With DFT-PBEsol, we obtain for tetragonal CsO2 [I4/mmm] a volume of the conventional unit cell of 133.5 Å³ and a number of formula units Z of 2.

With DFT-PBEsol, we obtain for LaO6Pb2Ta [R-3] a cell volume V (hexagonal axes, Z = 3) of 458.8 Å³.

With DFT-r2SCAN, we obtain for Co2Ir [P-3m1] a unit cell volume (6 atoms) of 73.32 Å³.

With DFT-PBEsol, we obtain for wurtzite AsGa a unit cell volume (Z = 2) of 90.55 Å³.

Calculations on CrGe2 [P6222] with SevenNet-l3i5 (machine-learned potential) yield a cell volume V of 129.8 Å³ and a number of formula units Z of 3.

With DFT-r2SCAN, we obtain for As23Ir8Ru [Pm] a volume of the conventional unit cell of 617.6 Å³ and a number of atoms in the cell of 32.

Calculations on Co4Fe8Ni3Pd [Pmm2] with EAM (force field) yield a volume of the unit cell (16 atoms) of 186.6 Å³.

With DFT-r2SCAN, we obtain for Al3NP2 [Imm2] a unit cell volume of 197.5 Å³, a number of atoms in the cell of 12 and a volume per atom of 16.46 Å³.

Calculations on MnCrSe2Br [Pnma] with r2SCAN+rVV10 yield a cell volume V (20 atoms) of 445.2 Å³.

Calculations on AlCuS2 [P-4m2] with DFT-r2SCAN yield a unit cell volume (4 atoms) of 73.28 Å³.

With SCAN, we obtain for Ga2InN4Sc [P4/mmm] a conventional cell volume of 86.97 Å³ and a number of formula units Z of 1.

Calculations on hexagonal CuS with MACE-MPA-0 (machine-learned potential) yield a unit cell volume of 205.6 Å³ and a number of formula units Z of 6.

Calculations on GaLaPt [P63/mmc] with DFT-PBEsol yield a unit cell volume (Z = 2) of 130.7 Å³ and a volume per atom of 21.79 Å³.

Calculations on HgZnZr [P63/mmc] with DFT-PBEsol yield a unit cell volume of 110.4 Å³ and a number of formula units Z of 2.

Calculations on LiGe2VO6 [C2/c] with r2SCAN+U yield a volume of the conventional unit cell of 454.4 Å³ and a number of formula units Z of 4.

Calculations on In2N4ScY [Cmmm] with DFT-HSE06 yield a volume of the unit cell of 203.6 Å³ and a number of atoms in the cell of 16.